| formula | symmetry | functional | remark | result |
|---|---|---|---|---|
| Al4N3As | Cm | HSE06 | - | unit cell volume (Z = 2) 207.4 Å³ |
| ordered SnS0.5Se0.5 | R3m | optPBE-vdW | - | conventional cell volume (hexagonal axes, 12 atoms) 349.2 Å³ |
| sodium yttrium sulfide | R-3m | PBEsol | - | cell volume V (hexagonal axes, Z = 3) 265.1 Å³ |
| Pr(SeH)Se | P63/m | r2SCAN | - | volume of the unit cell (24 atoms) 538.3 Å³ |
| CoGa2Al6 | P-62m | PBEsol | - | volume of the unit cell (Z = 1) 140.4 Å³; volume per atom 15.60 Å³ |
| TiPt2S6 | P-3m1 | PBE+D3(BJ) | - | unit cell volume 161.4 Å³; number of atoms in the cell 9 |
| GaTi36O18 | P3m1 | LDA | - | volume of the conventional unit cell (55 atoms) 644.6 Å³; volume per atom 11.72 Å³ |
| SrAu3Pb | P4/nmm | r2SCAN | - | conventional cell volume (10 atoms) 251.1 Å³ |
| V10FeCo | I4/mmm | r2SCAN | doubtful | volume of the unit cell (24 atoms) 308.4 Å³ |
| Au4GeO4 | P42/n | r2SCAN | - | unit cell volume 282.8 Å³; number of atoms in the cell 18; volume per atom 15.71 Å³ |
| NaF5 | I41/amd | PET-MAD-S 1.6 (machine-learned potential) | - | cell volume V 323.9 Å³; number of formula units Z 4; volume per atom 13.50 Å³ |
| NiTiTeO6 | P42nm | HSE06 | - | conventional cell volume 191.7 Å³; number of atoms in the cell 18 |